derived from AMSET without the carriers' screening of phonons (r2SCAN's bands fitted to HSE06's, with spin-orbit coupling), and from the phonons' Boltzmann equation (r2SCAN+rVV10) predicts that rhombohedral MgCdTeSe in R3m, no. 160 has a figure of merit zT at 600 K and optimal hole doping, with κ$_{l}$ scaled from its 300 K value of 0.129.

r2SCAN meta-GGA gives La2Rh2In in P4/mbm a mean onsite force constant of the lanthanum atoms of 73 N/m, a mean onsite force constant of the rhodium atoms of 31 N/m and a mean onsite force constant of the indium atoms of 63 N/m.

r2SCAN+U predicts that SrLaNiTaO6 in Cm has a total magnetic moment per atom of 0.04 μB per atom.

r2SCAN+rVV10 predicts that SnSb4Se7 in P-3m1 has a lowest q = 0 optical phonon frequency ν$_{opt}$ (minus sign if imaginary) of 16.22 cm^-1.

r2SCAN meta-GGA predicts that tetragonal HfMoN$_{2}$ in P4/mmm, no. 123 has a bulk modulus of 276 GPa.

r2SCAN meta-GGA predicts that Ta3WMo in C2/m has an imaginary part of the dielectric function at 633 nm of 22.

r2SCAN+rVV10 gives monoclinic TiSnSe$_{4}$ in C2/m, no. 12 a V$_{zz}$ at the Ti nucleus of -1.01 ×10²¹ V/m², an asymmetry parameter of the electric field gradient at Ti of 0.21, a magnitude of the Ti quadrupole coupling constant of 6.04 MHz, a highest zero-field quadrupole resonance frequency of the Ti nuclei of 1.29 MHz, a V$_{zz}$ at the Sn nucleus of 4.99 ×10²¹ V/m² and an asymmetry parameter of the electric field gradient at Sn of 0.33.

r2SCAN+U gives orthorhombic BaYFe$_{2}$O$_{5}$ in Pmma, no. 51 a shear modulus of 62.3 GPa, a modulus of elasticity in tension of 163 GPa, a ν of 0.31, a ρ of 5.91 g cm⁻³, an inverse volume compressibility of 136 GPa and a universal anisotropic index of 1.0.

r2SCAN meta-GGA predicts that tetragonal Ba$_{2}$ZnGa$_{4}$Al$_{3}$ in P$\bar{4}$m2, no. 115 has a V$_{zz}$ at the Ba nucleus of 3.60 ×10²¹ V/m², an asymmetry parameter of the electric field gradient at Ba of 0.49, a magnitude of the Ba quadrupole coupling constant of 20.5 MHz, a highest zero-field quadrupole resonance frequency of the Ba nuclei of 10.7 MHz, a V$_{zz}$ at the Zn nucleus of -2.80 ×10²¹ V/m² and an asymmetry parameter of the electric field gradient at Zn of 0.00.

HSE06 hybrid DFT predicts that Rb3Na2MgF9 in P-3m1 has a largest unsigned sphere-projected magnetic moment among fluorine sites of 0.43 μ_B.

r2SCAN meta-GGA gives trigonal LiCaAlH$_{6}$ in P$\bar{3}$1c, no. 163 a per-atom electron population of the occupied Al(3p) states of 2.1, a normalized first moment of the occupied Al 3p projected density of states about the VBM of -2.90 eV, a per-atom electron population of the occupied H(1s) states of 1.4 and a normalized first moment of the occupied H 1s projected density of states about the VBM of -2.13 eV.

r2SCAN with HSE06 band edges gives $\mathrm{Cl_{S}}$ in monoclinic Cu$_{10}$Te$_{4}$S$_{13}$ in Cm, no. 8 (4b (0.37, 0.37, 0.52)) (remark: further charges may be stable) a number of unpaired electrons (q = 0) of 1 and a number of unpaired electrons (q = -1) of 0.00.